Formula, Space group, Theory, Result
Ti2CoGe2, C2/m, r²SCAN, unscreened plasma energy of free electrons 2.70 eV; least unscreened plasma energy over polarisations 2.03 eV; lowest plasmon 18.44 eV; sunlight absorbed by an opaque piece 45 %; daylight through a 10 nm film 23 %; width of hyperbolic range 0.00 eV
La4RhPd3, Pmm2, r²SCAN, unscreened plasma energy of free electrons 4.19 eV; least unscreened plasma energy over polarisations 3.49 eV; lowest plasmon 10.68 eV; sunlight absorbed by an opaque piece 46 %; daylight through a 10 nm film 27 %; width of hyperbolic range 0.00 eV
double perovskite Sr2CuOsO6, -, r²SCAN+U, unscreened plasma energy of free electrons 1.63 eV; least unscreened plasma energy over polarisations 1.43 eV; lowest plasmon 0.79 eV; width of clear window above plasmon 0.23 eV; sunlight absorbed by an opaque piece 78 %; daylight through a 10 nm film 69 %
Ca2Cu3ZnGa4, P-4m2, r²SCAN, unscreened plasma energy of free electrons 6.37 eV; least unscreened plasma energy over polarisations 5.79 eV; lowest plasmon 13.06 eV; plasmonic quality −ε1/ε2 at 633 nm 0.83; sunlight absorbed by an opaque piece 27 %; daylight through a 10 nm film 31 %
ZrIn, P4/mmm, r²SCAN, unscreened plasma energy of free electrons 5.05 eV; least unscreened plasma energy over polarisations 4.11 eV; lowest plasmon 14.33 eV; sunlight absorbed by an opaque piece 48 %; daylight through a 10 nm film 30 %; width of hyperbolic range 0.00 eV
ZrCuAg2, Pmm2, r²SCAN, unscreened plasma energy of free electrons 4.38 eV; least unscreened plasma energy over polarisations 3.02 eV; lowest plasmon 10.62 eV; plasmonic quality −ε1/ε2 at 633 nm 0.74; sunlight absorbed by an opaque piece 32 %; daylight through a 10 nm film 31 %
Ag2Au, Immm, r²SCAN, unscreened plasma energy of free electrons 8.32 eV; least unscreened plasma energy over polarisations 7.99 eV; plasmonic quality −ε1/ε2 at 633 nm 6.5; sunlight absorbed by an opaque piece 14 %; daylight through a 10 nm film 60 %; width of hyperbolic range 0.00 eV
La4PSe3, Cmmm, r²SCAN+rVV10, unscreened plasma energy of free electrons 3.79 eV; least unscreened plasma energy over polarisations 3.56 eV; lowest plasmon 1.85 eV; width of clear window above plasmon 0.00 eV; sunlight absorbed by an opaque piece 51 %; daylight through a 10 nm film 78 %
HfNiRu2B, P4/mmm, r²SCAN, unscreened plasma energy of free electrons 3.03 eV; least unscreened plasma energy over polarisations 1.87 eV; lowest plasmon 14.18 eV; sunlight absorbed by an opaque piece 49 %; daylight through a 10 nm film 18 %; width of hyperbolic range 0.03 eV
Mg2HfSn, P4/mmm, r²SCAN, unscreened plasma energy of free electrons 5.10 eV; least unscreened plasma energy over polarisations 4.59 eV; lowest plasmon 13.79 eV; sunlight absorbed by an opaque piece 45 %; daylight through a 10 nm film 27 %; width of hyperbolic range 0.00 eV
Ni7Ir, Fm-3m, r²SCAN, unscreened plasma energy of free electrons 5.38 eV; plasmonic quality −ε1/ε2 at 633 nm 0.46; sunlight absorbed by an opaque piece 27 %; daylight through a 10 nm film 15 %; mean interband ε2 from 800 to 2500 nm 53
Ni4AuZn3, Pmma, r²SCAN, unscreened plasma energy of free electrons 4.45 eV; least unscreened plasma energy over polarisations 4.10 eV; lowest plasmon 12.05 eV; plasmonic quality −ε1/ε2 at 633 nm 0.39; sunlight absorbed by an opaque piece 38 %; daylight through a 10 nm film 30 %
SmZnGa, P63/mmc, r²SCAN, unscreened plasma energy of free electrons 3.52 eV; least unscreened plasma energy over polarisations 2.28 eV; lowest plasmon 13.48 eV; plasmonic quality −ε1/ε2 at 633 nm 0.14; sunlight absorbed by an opaque piece 46 %; daylight through a 10 nm film 39 %
BaLaMg10, Pmmm, r²SCAN, unscreened plasma energy of free electrons 3.46 eV; least unscreened plasma energy over polarisations 2.96 eV; lowest plasmon 9.98 eV; plasmonic quality −ε1/ε2 at 633 nm 0.71; sunlight absorbed by an opaque piece 31 %; daylight through a 10 nm film 24 %
NbIr6Al5, Immm, r²SCAN, unscreened plasma energy of free electrons 4.60 eV; least unscreened plasma energy over polarisations 2.29 eV; sunlight absorbed by an opaque piece 46 %; daylight through a 10 nm film 24 %; width of hyperbolic range 0.36 eV; mean interband ε2 from 800 to 2500 nm 21
Sr2CaPd4Zn3, P-4m2, r²SCAN, unscreened plasma energy of free electrons 3.80 eV; least unscreened plasma energy over polarisations 3.63 eV; lowest plasmon 6.79 eV; plasmonic quality −ε1/ε2 at 633 nm 0.70; sunlight absorbed by an opaque piece 37 %; daylight through a 10 nm film 38 %
Mg2Co3Ga, P63/mmc, r²SCAN, unscreened plasma energy of free electrons 3.13 eV; least unscreened plasma energy over polarisations 3.03 eV; lowest plasmon 14.96 eV; plasmonic quality −ε1/ε2 at 633 nm 0.37; sunlight absorbed by an opaque piece 37 %; daylight through a 10 nm film 28 %
LaRhPdSnAs, P4/nmm, r²SCAN, unscreened plasma energy of free electrons 4.37 eV; least unscreened plasma energy over polarisations 3.25 eV; lowest plasmon 13.32 eV; plasmonic quality −ε1/ε2 at 633 nm 0.18; sunlight absorbed by an opaque piece 45 %; daylight through a 10 nm film 38 %
Nb3Mo2Rh, Cmmm, r²SCAN, unscreened plasma energy of free electrons 3.49 eV; least unscreened plasma energy over polarisations 3.30 eV; lowest plasmon 11.65 eV; plasmonic quality −ε1/ε2 at 633 nm 0.31; sunlight absorbed by an opaque piece 33 %; daylight through a 10 nm film 12 %
Mg2Pt4Cu3, C2/m, r²SCAN, unscreened plasma energy of free electrons 5.29 eV; least unscreened plasma energy over polarisations 4.96 eV; plasmonic quality −ε1/ε2 at 633 nm 0.43; sunlight absorbed by an opaque piece 34 %; daylight through a 10 nm film 23 %; width of hyperbolic range 0.00 eV
Ti4Ru5Ga, P4/mmm, r²SCAN, unscreened plasma energy of free electrons 4.09 eV; least unscreened plasma energy over polarisations 2.87 eV; lowest plasmon 11.95 eV; sunlight absorbed by an opaque piece 44 %; daylight through a 10 nm film 11 %; width of hyperbolic range 0.00 eV
MoPd5Pt2, Pbam, r²SCAN, unscreened plasma energy of free electrons 3.49 eV; least unscreened plasma energy over polarisations 2.87 eV; plasmonic quality −ε1/ε2 at 633 nm 0.60; sunlight absorbed by an opaque piece 26 %; daylight through a 10 nm film 11 %; width of hyperbolic range 0.00 eV
SrNi4Bi12, Im-3, r²SCAN+rVV10, unscreened plasma energy of free electrons 3.67 eV; lowest plasmon 14.74 eV; plasmonic quality −ε1/ε2 at 633 nm 0.33; sunlight absorbed by an opaque piece 33 %; daylight through a 10 nm film 19 %; mean interband ε2 from 800 to 2500 nm 51
SrPt4Sn12, Im-3, r²SCAN, unscreened plasma energy of free electrons 3.19 eV; lowest plasmon 14.22 eV; sunlight absorbed by an opaque piece 35 %; daylight through a 10 nm film 21 %; mean interband ε2 from 800 to 2500 nm 58
Ba2PdAu3, Pmm2, r²SCAN, unscreened plasma energy of free electrons 3.46 eV; least unscreened plasma energy over polarisations 2.87 eV; lowest plasmon 7.67 eV; sunlight absorbed by an opaque piece 56 %; daylight through a 10 nm film 41 %; width of hyperbolic range 0.00 eV
SrSi6, Cmcm, r²SCAN, unscreened plasma energy of free electrons 4.67 eV; least unscreened plasma energy over polarisations 2.17 eV; lowest plasmon 15.50 eV; sunlight absorbed by an opaque piece 49 %; daylight through a 10 nm film 27 %; width of hyperbolic range 0.40 eV
CaLa2AlN, P4/mmm, r²SCAN+rVV10, unscreened plasma energy of free electrons 1.87 eV; lowest plasmon 11.15 eV; sunlight absorbed by an opaque piece 53 %; daylight through a 10 nm film 29 %; width of hyperbolic range 0.00 eV; mean interband ε2 from 800 to 2500 nm 19
SrHg, Pm-3m, r²SCAN, unscreened plasma energy of free electrons 5.43 eV; lowest plasmon 3.99 eV; width of clear window above plasmon 0.00 eV; plasmonic quality −ε1/ε2 at 633 nm 1.3; sunlight absorbed by an opaque piece 28 %; daylight through a 10 nm film 48 %
Ca2IrC2, P-3m1, r²SCAN, unscreened plasma energy of free electrons 3.68 eV; least unscreened plasma energy over polarisations 2.24 eV; lowest plasmon 1.06 eV; interband onset 0.98 eV; width of clear window above plasmon 0.00 eV; plasmonic quality −ε1/ε2 at 633 nm 0.13
MgRhPt3, Cmcm, r²SCAN, unscreened plasma energy of free electrons 4.21 eV; least unscreened plasma energy over polarisations 2.84 eV; plasmonic quality −ε1/ε2 at 633 nm 0.41; sunlight absorbed by an opaque piece 30 %; daylight through a 10 nm film 15 %; width of hyperbolic range 0.00 eV
Ca3Ag8Sn, R3m, r²SCAN, unscreened plasma energy of free electrons 3.18 eV; least unscreened plasma energy over polarisations 3.06 eV; lowest plasmon 9.25 eV; plasmonic quality −ε1/ε2 at 633 nm 0.85; sunlight absorbed by an opaque piece 30 %; daylight through a 10 nm film 33 %
La3Y5Se8, R-3m, r²SCAN+rVV10, unscreened plasma energy of free electrons 5.44 eV; least unscreened plasma energy over polarisations 5.35 eV; lowest plasmon 2.71 eV; width of clear window above plasmon 0.00 eV; plasmonic quality −ε1/ε2 at 633 nm 1.2; sunlight absorbed by an opaque piece 35 %